DFT results

According to PET-OMat-S (machine-learned potential), Sn5GeSi3C3 (P31m) has a bulk modulus of 70 GPa.